Computed values

| formula | symmetry | theory | result |
|---|---|---|---|
| ScFeKS3 | P21/m | DFT-r2SCAN | splitting between the top valence band and the next same-spin band 0.40 eV |
| Ba2AsN2 | C2/m | r2SCAN+rVV10 | splitting between the top valence band and the next same-spin band 0.30 eV |
| Sn2UK3Te6 | C2/m | r2SCAN+rVV10 | splitting between the top valence band and the next same-spin band 0.08 eV |
| Cr2Ca2O7 | C2/m | r2SCAN+U | splitting between the top valence band and the next same-spin band 0.00 eV |
| AuZnF6 | P21/c | DFT-r2SCAN | splitting between the top valence band and the next same-spin band 0.01 eV |
| Na2Co2TeO6 | C2/m | r2SCAN+U | splitting between the top valence band and the next same-spin band 0.06 eV |
| Rb2NiCl5 | I4mm | r2SCAN+U+rVV10 | splitting between the top valence band and the next same-spin band 0.07 eV; energy separation between the spin-up and spin-down valence-band maxima 0.18 eV |
| Bi2CeCs3S6 | C2/m | r2SCAN+rVV10 | splitting between the top valence band and the next same-spin band 1.61 eV; energy separation between the spin-up and spin-down valence-band maxima 1.63 eV |